crystal  space group  method  result
trigonal Ti3S2Se2Te2  No. 156  LDA  unit cell volume 187.4 Å³; number of atoms in the cell 9; volume per atom 20.82 Å³
orthorhombic C2Si  No. 44  PBE  unit cell volume (Z = 4) 106.3 Å³